First-principles data

r2SCAN+U run on SrCrF5 (space group P21/c) finished: energy above the hull (EAH) = 26 meV atom⁻¹, D_calc = 3.62 g/cm3
r2SCAN with spin–orbit coupling run on CoPd12Cu3 (space group P4/mmm) finished: orbital moment per Co atom (M ∥ c) = 0.087 Bohr magnetons
r2SCAN with spin–orbit coupling run on ScCr2Ga4 (space group I4/mmm) finished: magnetic anisotropy constant K = -0.71 MJ/m³, MCA energy = -0.24 meV per magnetic atom
r2SCAN meta-GGA run on Y2Sc4Ga3C3 (space group C2/c) finished: magnetic polarization J = 0.058 T, Fermi-level spin polarization = -31 %
GGA-PBEsol run on GdNi4Ga2Al (space group R-3m) finished: E_f = -0.5 eV/atom
r2SCAN with spin–orbit coupling run on La4O4Se2S (space group Amm2) finished: S (undoped, 900 K) = -584 uV/K
HSE06 hybrid DFT run on Cs2La2(SeO3)(TeO3)I4 (space group Pm) finished: computed bandgap = 4.3 eV
GGA-PBEsol run on Co4PtNi (space group P6/mmm) finished: E_f = 0.0 eV/atom
HSE06 with spin–orbit coupling run on aluminum arsenide/gallium arsenide heterojunction, coherently strained to (001)-oriented GaAs finished: conduction band discontinuity ΔEc (positive if higher in the second layer) = -0.080 eV, valence band discontinuity ΔEv (positive if higher in the first layer) = -0.587 eV, computed Eg(first layer) = 1.971 eV, computed Eg(second layer) = 1.304 eV; vs measured: the interface of GaAs with AlAs: conduction band offset 0.29 eV (AlAs's edge is the higher, 300 K), valence band offset 0.44 eV (in size, photoemission)
r2SCAN+rVV10 run on tetragonal Bi2OS2 (001)/tetragonal neodymium oxybromide (001) finished: W_sep = 0.346 J/m2, minimum interfacial distance = 3.43 angstrom, interface dipole potential = -0.135 eV
r2SCAN+rVV10 run on tetragonal dizirconium silicide (101)/cubic TbHg (100) finished: W_sep = 2.57 J/m2, minimum interfacial distance = 2.83 angstrom, Φ(film) − Φ(substrate) = 0.01 eV
r2SCAN+rVV10 run on IrNb3S8 (space group C2/c) finished: DOS(EF) = 0.33 per eV per atom